C11H18Cl2N4OPdS (P-1) / r2SCAN+rVV10 / mean Bader basin volume (Cl): 31.3 Å³
Hf2ON2 (P1) / r2SCAN / energy above hull: 0.0 meV/atom / cohesive energy: 7.50 eV/atom / density: 10.49 g/cm³ / formation energy with spin-orbit coupling: -2.466 eV/atom
Rb3InS3 (C2/m) / r2SCAN and r2SCAN+rVV10 / static permittivity: 6.9
Y2CrO5 (Pnma) / HSE06 / computed band gap: 2.94 eV
La5Ge2P2 (Cmce) / r2SCAN+rVV10 / bulk modulus: 67 GPa
Ba2Bi2O7 (Imma), barium vacancy, site 4c at 0.25 0.25 0.25, in equilibrium with the phases into which the crystal would decompose / r2SCAN with HSE06 band edges / formation energy with Fermi level at valence band top (charge +2): 0.11 eV / formation energy with Fermi level at valence band top (charge +1): 1.27 eV / formation energy with Fermi level at valence band top (charge -2): 5.25 eV
InGaAlAs3 (Cc) / r2SCAN / hole mass (harmonic mean over directions): 0.158 m_e
La3AsS6 (Cmc2_1), CB electrons / HSE06 + SOC / Seebeck coefficient at 600 K (doping 1e+18 per cm³): -692 μV/K / Seebeck coefficient at 600 K (doping 1e+19 per cm³): -494 μV/K / Seebeck coefficient at 600 K (doping 1e+20 per cm³): -297 μV/K / Seebeck coefficient at 600 K (doping 1e+21 per cm³): -106 μV/K
RbPb2CeBr8 (P2/m) / r2SCAN+U / sizes of spin moments (with spin-orbit coupling, Ce): 1.00 μB / net spin moment (with spin-orbit coupling): 0.99 μB per formula unit
Cd2Fe3Si (R-3m) / HSE06 / net moment: 1.42 μB/atom
La2Ag3AuGa4 (P-4m2) / r2SCAN / width of hyperbolic range: 0.00 eV / mean interband ε2 from 800 to 2500 nm: 32
ordered Sn0.25Si0.75 (P-4m2), aluminum replacing tin (site 2 of 2), 8.33% Al / r2SCAN / computed gap between filled and empty levels: 0.000 eV